Calculated properties

r2SCAN run on Sn2SiSe4 [Pc, monoclinic] finished: energy separation to the next band at the valence band maximum = 0.77 eV, minimum CB to CB+1 separation ΔE_min around the CBM = 0.08 eV, minimum VB1–VB2 splitting over states near the VBM = 0.52 eV, energy separation between the CBM and the opposite-spin conduction band edge = 0.00 eV, splitting between the spin-up and spin-down valence band maxima = 0.00 eV, mean effective mass m* of the heavier charge carrier = 0.82 m₀
r2SCAN run on NaCrGeS4 [Pm] finished: energy separation to the next band at the valence band maximum = 0.15 eV, minimum CB to CB+1 separation ΔE_min around the CBM = 1.15 eV, minimum VB1–VB2 splitting over states near the VBM = 0.03 eV